GFN1-xTB (tight binding) gives B7N6Sb (R3m) a volume of the unit cell (hexagonal axes) of 319.3 Å³ and a number of atoms in the cell of 42.
EAM (force field) predicts that fcc Al has a unit-cell volume of 66.43 Å³ and a number of atoms in the cell of 4.
DFT (PBEsol) predicts that monoclinic CaIn₂Bi (C2/m) has a unit cell volume of 215.9 Å³, a number of formula units Z of 2 and a volume per atom of 26.99 Å³.
r2SCAN meta-GGA gives OsNiF6 (R-3) a volume of the conventional unit cell (hexagonal axes, 24 atoms) of 293.3 Å³.
rMS-RPBEl predicts that trigonal BeZn₂Se₂Te (P3m1) has a volume of the unit cell of 139.5 Å³ and a number of atoms in the cell of 6.
r²SCAN+D3(BJ) predicts that tetragonal Ti₄C₃ (I4/mmm) has a volume of the unit cell (14 atoms) of 158.6 Å³.
PET-OMat-S (machine-learned potential) gives tetragonal Y₂MnIrPb₂ (P4̄m2) a unit cell volume (6 atoms) of 142.6 Å³.
HISS gives orthorhombic Ba₄Zn₃CdSn₄ (Imm2) a cell volume of 778.5 Å³ and a number of formula units Z of 2.
PET-OMat-S (machine-learned potential) predicts that hexagonal Mg₂NiAl (P6₃/mmc) has a conventional cell volume of 134.9 Å³ and a number of formula units Z of 2.
WC gives orthorhombic VTe (Cmcm) (remark: doubtful: it relaxed to a cell whose proportions differ from the given one's by over 8%) a cell volume V of 172.4 Å³ and a number of formula units Z of 4.
r2SCAN meta-GGA gives K2SeBr6 (Fm-3m) a unit cell volume (36 atoms) of 1155 Å³.
SevenNet-l3i5 (machine-learned potential) predicts that ZnGeN2 (R3m) has a unit cell volume (hexagonal axes) of 143.0 Å³ and a number of atoms in the cell of 12.
r²SCAN+rVV10 predicts that orthorhombic CdBe₂Te₃ (Cmc2₁) has a volume of the conventional unit cell of 621.4 Å³, a number of atoms in the cell of 24 and a volume per atom of 25.89 Å³.
r²SCAN+rVV10 predicts that monoclinic CuSe₂Cl (P2₁/c) has a unit cell volume (16 atoms) of 372.3 Å³ and a volume per atom of 23.27 Å³.
DFT-LDA gives Na3Br2Cl (Cmcm) a volume of the unit cell (Z = 4) of 549.5 Å³.
r2SCAN meta-GGA gives Ru3PtNi2 (P3m1) a cell volume (6 atoms) of 78.45 Å³.